Computed values

evGW0 from r²SCAN run on ordered BeGe0.5Si0.5N2 [Pmn2_1, orthorhombic] finished: least direct gap by evGW0 = 6.71 eV